2H-SnS2 (P-3m1): calculated and measured properties

Static dielectric constant. Calculations give 13 with r2SCAN+D4, 14.1 with GGA-PBEsol, 12.3 with r²SCAN, 15.4 with PBE+D3(BJ), 12 with GGA-PBE, 10.9 with PBE0, 11 with HSE, 16.1 with LDA, 13.1 with r2SCAN+D3, 12 with HSEsol, 13.1 with r2SCAN and r2SCAN+rVV10, 11.9 with r2SCANh, 13.1 with r2SCAN+rVV10 and 15.9 with revPBE+D3. Measurements give 6.2 (along c, infrared reflectivity) and 17.8 (in the basal plane, infrared reflectivity).

Heat capacity at 300 K. Calculations give 68.1 J/(K mol SnS2) with r2SCAN+rVV10. Experiment gives 70 J/(mol K) (heat capacity, 298 K).

Cohesive energy. Calculations give 3.46 eV/atom with RPA, on the r2SCAN+rVV10 structure, 3.62 eV/atom with diffusion Monte Carlo, on the r2SCAN+rVV10 structure, 3.55 eV/atom with r²SCAN, 3.65 eV/atom with AFQMC, on the r2SCAN+rVV10 structure, 3.46 eV/atom with the RPA on formation and cohesion (on r2SCAN's orbitals), 3.33 eV/atom with the RPA on formation and cohesion (on PBEsol's orbitals), 3.652 eV/atom with AFQMC on cohesion (with the RPA's size correction) and 3.73 eV/atom with r2SCAN+rVV10. Experiment gives 3.49 eV per atom (heats of formation).

Formation energy. Calculations give -0.522 eV/atom with r2SCAN+rVV10, -0.389 eV/atom with BEEF-vdW, -0.479 eV/atom with PET-OMATPES (a learned potential that was trained on r2SCAN), at its own relaxed structure and not DFT's, -0.44 eV/atom with vdW-DF3-opt2, -0.492 eV/atom with r²SCAN, -0.436 eV/atom with HSE, -0.44 eV/atom with PBE0, -0.385 eV/atom with GGA-PBE, -0.49 eV/atom with r2SCAN0, -0.424 eV/atom with GGA-PBEsol, -0.595 eV/atom with PET-OMAD-S+D3(BJ) (machine-learned potential), -0.446 eV/atom with PBE+D3, -0.499 eV/atom with LDA and -0.447 eV/atom with vdW-DF-cx. Measurements give -167 kJ/mol, or -0.577 eV/atom (formation enthalpy, 298 K).

Bulk modulus. Calculations give 27.1 GPa with vdW-DF3-opt2, Reuss's bound, as under hydrostatic pressure, 22.6 GPa with r2SCAN+D4, under hydrostatic pressure, 33.4 GPa with vdW-DF-cx, 36.4 GPa with revPBE+D3, Reuss's bound, as under hydrostatic pressure, 33.7 GPa with r2SCAN+D4, 39.8 GPa with PET-MAD-S 1.6+D3(BJ) (machine-learned potential), 36.5 GPa with revPBE+D3, under hydrostatic pressure, 41.81 GPa with LDA, 25 GPa with r²SCAN, 25 GPa with rev-vdW-DF2, Reuss's bound, as under hydrostatic pressure, 7.29 GPa with MS2, Reuss's bound, as under hydrostatic pressure, 24.2 GPa with GGA-PBEsol, 17.8 GPa with PBE0 and 28.5 GPa with vdW-DF2. Measurements give 29 GPa (berndtite, single crystal, isothermal, linear P-V fit to 5 GPa, static compression).

Density. Calculations give 4.35 g/cm³ with r2SCAN+D4, 4.39 g/cm³ with r2SCAN+rVV10, 4.38 g/cm³ with rev-vdW-DF2, 4.45 g/cm³ with vdW-DF-cx, 4.406 g/cm³ with r2SCAN+D3(BJ), 4.43 g/cm³ with vdW-DF3-opt2, 4.29 g/cm³ with rVV10, 4.65 g/cm³ with HSE06+D3, 4.495 g/cm³ with PBE+D3(BJ), 4.14 g/cm³ with r²SCAN and 4.31 g/cm³ with optB88-vdW. In the lab it is 4.5 g/cm³ (hexagonal), 4.51 g/cm³ (hexagonal) and 4.6 g/cm³.